Calculated properties

At the hybrid DFT (HSE06) level, MgF2 (space group Pa-3) shows an electronic permittivity of 2.01, a refractive index of 1.42, a birefringence of 0.000, a reflectance below the gap of 0.030 and an electronic polarisability of 1.81 Å³ per formula unit. When MgF2 (P42/mnm) is measured, the refractive index is 1.38 (at 500 nm) and the size of the birefringence is 0.012 (single crystal, green light, optically positive). When MgF2 (rutile, P42/mnm) is measured, the electronic permittivity is 1.91.